Calculated properties

| Compound | Space group | Functional | Result |
|---|---|---|---|
| CdI2-type HfSe2 | - | rev-vdW-DF2 | unit cell volume 75.71 Å³; number of atoms in the cell 3; volume per atom 25.24 Å³ |
| ordered Ga0.75Al0.25As0.5P0.25Sb0.25 | Pm, No. 6 | GFN1-xTB (tight binding) | unit cell volume (8 atoms) 192.9 Å³; volume per atom 24.12 Å³ |
| Mo6SnPt | Pm-3 | r2SCAN | unit cell volume 128.2 Å³; number of formula units Z 1 |
| Ga4Pb | I4/m, No. 87 | r2SCAN | unit cell volume (10 atoms) 207.5 Å³ |
| K2TlInSb2 | Cm, No. 8 | PET-MAD-S 1.6 (machine-learned potential) | unit cell volume (Z = 2) 446.9 Å³ |
| CaPdO3 | Cmcm | r2SCAN | unit cell volume 224.2 Å³; number of atoms in the cell 20 |
| Sr2LaRh | R3m, No. 160 | r2SCAN | unit cell volume (hexagonal axes, 12 atoms) 488.4 Å³; volume per atom 40.70 Å³ |
| Mg3GeO4 | Cm, No. 8 | rev-vdW-DF2 | unit cell volume (Z = 2) 173.8 Å³; volume per atom 10.86 Å³ |
| Pd6Ga6Al2Cd | R-3, No. 148 | r2SCAN | unit cell volume (hexagonal axes) 745.1 Å³; number of atoms in the cell 45; volume per atom 16.56 Å³ |
| Pd2Pt6In | P42/mnm | r2SCAN | unit cell volume (Z = 2) 279.9 Å³ |
| wurtzite InN | P63mc | GFN1-xTB (tight binding) | unit cell volume (4 atoms) 69.66 Å³ |
| Sc3SbTe2 | Immm, No. 71 | PET-OMAD-S (machine-learned potential) | unit cell volume 292.7 Å³; number of formula units Z 2 |